crystal	symmetry	method	remark	result
Ca4SnSb	P4/mmm	DFT (r2SCAN)	-	cell volume (Z = 1) 207.6 Å³
Zn3LiB	P6/mmm	MACE-MPA-0 (machine-learned potential)	-	unit cell volume (10 atoms) 144.6 Å³
W2GaCuO6	R3	DFT (r2SCAN)	-	cell volume V (hexagonal axes, Z = 3) 313.1 Å³; volume per atom 10.44 Å³
Mg2Ge2S3Te3	Cm	MACE-MPA-0 (machine-learned potential)	doubtful: it relaxed to a cell whose proportions differ from the given one's by over 8%	cell volume V 527.0 Å³; number of atoms in the cell 20
Ni2Co	P-3m1	MACE-MPA-0 (machine-learned potential)	-	cell volume V 32.90 Å³; number of formula units Z 1
In4Au2Ni	R-3m	DFT-PBEsol	-	volume of the unit cell (hexagonal axes, 21 atoms) 441.2 Å³; volume per atom 21.01 Å³
ScCuTe2	R3m	DFT (r2SCAN)	-	cell volume (hexagonal axes, Z = 3) 361.5 Å³
calcite CaCO3	-	vdW-DF-cx+U	-	unit-cell volume (hexagonal axes) 368.3 Å³; number of atoms in the cell 30
Sc2Ru3In	Cmmm	r²SCAN+D3(BJ)-ATM	-	unit-cell volume 194.1 Å³; number of formula units Z 2
Sn2Ca6NF	Fm-3m	SevenNet-0 (machine-learned potential)	-	cell volume 952.5 Å³; number of atoms in the cell 40
CuPt-ordered InAlP2	R3m	MACE-MPA-0 (machine-learned potential)	-	cell volume (hexagonal axes) 282.6 Å³; number of formula units Z 3
WSe3	P4/mbm	GFN1-xTB (tight binding)	doubtful: it relaxed to a cell whose proportions differ from the given one's by over 8%	volume of the unit cell (16 atoms) 527.2 Å³; volume per atom 32.95 Å³
Pt2TiGe	Pmm2	DFT (r2SCAN)	-	cell volume V 270.6 Å³; number of formula units Z 4
HgCdMg2Te4	I-4	DFT-PBEsol	-	unit cell volume 541.2 Å³; number of formula units Z 2
TiS3	P21/m	rev-vdW-DF2	-	cell volume V 147.1 Å³; number of formula units Z 2; volume per atom 18.39 Å³
GeS2	Pna21	PBEsol+D3(BJ)	-	unit cell volume 254.1 Å³; number of atoms in the cell 12